| Crystal | Symmetry | Case | Method | Result |
|---|---|---|---|---|
| CuAsO4 | C2/m | Cu on As's site, in equilibrium with the phases into which the crystal would decompose | r²SCAN+rVV10 with HSE06 band edges | formation energy with Fermi level at valence band top (charge -1) 3.21 eV |
| BaTeP2O8 | C2/m | - | GGA-PBEsol | volume 14.9 Å³/atom |